Computed values

ordered AlSb0.125As0.875 (F-43m, No. 216) was studied in DFT-r2SCAN, where its largest linear electro-optic coefficient equals 1.16 pm/V, its maximum n³r equals 29.0 pm/V, its max. EO figure of merit n³r/εr (εr parallel to the field) equals 2.76 pm/V and its refraction index equals 2.921.
Within DFT-r2SCAN, La4Bi2O9 (P1, No. 1) is found to have a largest linear electro-optic coefficient of 9.62 pm/V, a maximum n³r of 81.7 pm/V and a max. EO figure of merit n³r/εr (εr parallel to the field) of 4.19 pm/V.
Within DFT-r2SCAN, Zn5SeS4 (I-4m2) is found to have a largest linear electro-optic coefficient of 2.20 pm/V, a maximum n³r of 29.3 pm/V and a max. EO figure of merit n³r/εr (εr parallel to the field) of 3.36 pm/V.
Within DFT-r2SCAN, BaAgB3S6 (Cc, No. 9) is found to have a largest linear electro-optic coefficient of 3.72 pm/V, a maximum n³r of 30.1 pm/V and a max. EO figure of merit n³r/εr (εr parallel to the field) of 4.48 pm/V.